DFT results

DFT-PBEsol run on Mo₆SbAs (Pm3̄, #200) finished: unit cell volume = 124.0 Å³, number of formula units Z = 1
DFT (r2SCAN) run on CdMg₅Te₆ (Pm, #6) finished: volume of the conventional unit cell = 408.5 Å³, number of atoms in the cell = 12
DFT (r2SCAN) run on BiYO₂S (P3m1, #156) finished: cell volume = 87.30 Å³, number of formula units Z = 1
DFT (r2SCAN) run on Ni₂ZrZn (P4/mmm, #123) finished: unit-cell volume = 56.02 Å³, number of atoms in the cell = 4, volume per atom = 14.00 Å³
DFT (r2SCAN) run on MoBe₁₅O₁₆ (I4̄2m, #121) finished: cell volume = 470.4 Å³, number of atoms in the cell = 64
DFT (r2SCAN) run on Sc₂Zn₂O₅ (R3m, #160) finished: unit-cell volume (hexagonal axes, Z = 3) = 329.4 Å³, volume per atom = 12.20 Å³
PET-MAD-S 1.6 (machine-learned potential) run on wurtzite InSb finished: unit cell volume (4 atoms) = 139.9 Å³
DFT-PBE run on MnHg₅Se₂Te₄ (Cm, #8) finished: cell volume V (24 atoms) = 807.3 Å³
DFT-PBEsol run on CsLiTe (P-6m2) finished: conventional cell volume = 108.0 Å³, number of formula units Z = 1
DFT (r2SCAN) run on NiCu4 (I4/m) finished: unit cell volume = 111.9 Å³, number of atoms in the cell = 10
MACE-MPA-0 (machine-learned potential) run on Ru6Zn2SiGe3 (I4mm) finished: unit cell volume = 326.8 Å³, number of atoms in the cell = 24
r2SCAN+SOC run on BiGa (P6₃/mmc, #194) (remark: doubtful: it relaxed to a cell whose proportions differ from the given one's by over 8%) finished: conventional cell volume = 108.8 Å³, number of formula units Z = 2
DFT (r2SCAN) run on V₂CrFeLiCsO₉ (P2₁/m, #11) finished: unit cell volume (30 atoms) = 442.2 Å³
DFT (r2SCAN) run on MgCu₆O₈ (Fm3̄m, #225) finished: unit-cell volume (60 atoms) = 729.0 Å³, volume per atom = 12.15 Å³
DFT (r2SCAN) run on Cu5Au2Al (I4/mmm) finished: unit-cell volume = 213.3 Å³, number of formula units Z = 2
SCAN run on CuCo₂Nb (Fm3̄m, #225) finished: volume of the unit cell = 193.0 Å³, number of atoms in the cell = 16
DFT (r2SCAN) run on Cu2ZnGeSe4 (I-4) finished: cell volume V = 348.3 Å³, number of formula units Z = 2
DFT-PBEsol run on PtFe (Pmma, #51) finished: volume of the conventional unit cell (4 atoms) = 53.15 Å³
rVV10 run on NiCoS2 (P-4m2) (remark: not the ground state) finished: conventional cell volume (Z = 1) = 66.20 Å³, volume per atom = 16.55 Å³
MACE-MPA-0 (machine-learned potential) run on Sn₂NbHf₃ (Amm2, #38) finished: unit cell volume (Z = 2) = 251.5 Å³
PW91 run on In2NAs (P3m1) finished: unit cell volume (4 atoms) = 90.98 Å³
DFT (r2SCAN) run on AgCuTi₄Zr₂N₂ (I4/mmm, #139) finished: unit cell volume = 300.1 Å³, number of atoms in the cell = 20
PET-OMAD-S (machine-learned potential) run on Au₄Y (C2/m, #12) finished: volume of the conventional unit cell = 184.5 Å³, number of atoms in the cell = 10, volume per atom = 18.45 Å³
r2SCAN+rVV10 run on KHCl₂ (P2₁/m, #11) finished: cell volume V = 198.2 Å³, number of formula units Z = 2, volume per atom = 24.77 Å³
DFT-PBE run on simple cubic Bi finished: unit cell volume (1 atom) = 35.03 Å³, volume per atom = 35.03 Å³
r2SCAN+rVV10 run on C17H14BFN2O2 (P21) finished: cell volume = 702.3 Å³, number of formula units Z = 2
optB88-vdW run on HgSbP (P3m1, #156) finished: conventional cell volume = 92.79 Å³, number of atoms in the cell = 3
DFT (r2SCAN) run on InAg₃GeO₅ (Cmcm, #63) finished: unit cell volume = 1087 Å³, number of atoms in the cell = 80
MEAM (force field) run on NiFeMn₂ (P4/mmm, #123) finished: volume of the conventional unit cell (Z = 1) = 47.41 Å³
PET-OMAD-S+D3(BJ) (machine-learned potential) run on C₂₂H₁₇N (C2, #5) finished: unit cell volume = 719.7 Å³, number of atoms in the cell = 80, volume per atom = 8.996 Å³
MACE-MPA-0 (machine-learned potential) run on Mo₄VTa₅ (P4/mmm, #123) finished: volume of the conventional unit cell = 167.0 Å³, number of formula units Z = 1
MS2 run on dwornikite (NiSO₄·H₂O) finished: cell volume V (36 atoms) = 343.8 Å³